{"formula": "Mn3OF5", "sg": "C2/m", "xc": "r2SCAN", "largest atomic moment [μB]": 4.21, "magnetisation [T]": 0.00, "lead of parallel spins over the best other order [meV per magnetic atom]": -28}
{"formula": "CsO4Cl", "sg": "I4/mmm", "xc": "r2SCAN", "largest atomic moment [μB]": 0.57, "magnetisation [T]": 0.00, "lead of parallel spins over the best other order [meV per magnetic atom]": -7}
{"formula": "strontium nickel nitride SrNiN", "sg": "Cmcm", "xc": "r2SCAN", "largest atomic moment [μB]": 0.48, "magnetisation [T]": 0.00, "lead of parallel spins over the best other order [meV per magnetic atom]": -22}
{"formula": "SnIr2O6", "sg": "P-31m", "xc": "r2SCAN+rVV10", "remark": "the magnetic order is undecided", "largest atomic moment [μB]": 0.49, "magnetisation [T]": 0.23, "size of the spin polarisation at Fermi level [%]": 94, "lead of parallel spins over the best other order [meV per magnetic atom]": 2}
{"formula": "chromium ruthenium antimonide Cr2RuSb6", "sg": "Pnnm", "xc": "r2SCAN+rVV10", "largest atomic moment [μB]": 2.76, "magnetisation [T]": 0.00, "lead of parallel spins over the best other order [meV per magnetic atom]": -90}
{"formula": "iron thorium nitride FeThN2", "sg": "P4/mmm", "xc": "r2SCAN", "largest atomic moment [μB]": 2.46, "magnetisation [T]": 0.61, "size of the spin polarisation at Fermi level [%]": 38, "lead of parallel spins over the best other order [meV per magnetic atom]": 23}
{"formula": "cobalt germanide Co3Ge4", "sg": "C2/m", "xc": "r2SCAN", "largest atomic moment [μB]": 1.36, "magnetisation [T]": 0.00, "size of the spin polarisation at Fermi level [%]": 0.00, "lead of parallel spins over the best other order [meV per magnetic atom]": -31}
{"formula": "intermetallic Ti2VAl", "sg": "Fm-3m", "xc": "r2SCAN", "largest atomic moment [μB]": 1.95, "magnetisation [T]": 0.32, "size of the spin polarisation at Fermi level [%]": 30, "lead of parallel spins over the best other order [meV per magnetic atom]": 146}
{"formula": "VS2Br2", "sg": "P-1", "xc": "r2SCAN+rVV10", "largest atomic moment [μB]": 1.07, "magnetisation [T]": 0.00, "lead of parallel spins over the best other order [meV per magnetic atom]": -63}
{"formula": "vanadium platinum antimonide VPt2Sb3", "sg": "P21/m", "xc": "r2SCAN+rVV10", "largest atomic moment [μB]": 1.83, "magnetisation [T]": 0.00, "size of the spin polarisation at Fermi level [%]": 0.00}
{"formula": "chromium niobium oxide CrNbO4", "sg": "I41md", "xc": "r2SCAN+U", "largest atomic moment [μB]": 2.41, "magnetisation [T]": 0.00, "lead of parallel spins over the best other order [meV per magnetic atom]": -1}
{"formula": "Ti4V7ReO28", "sg": "R3", "xc": "r2SCAN", "largest atomic moment [μB]": 0.87, "magnetisation [T]": 0.00, "lead of parallel spins over the best other order [meV per magnetic atom]": -13}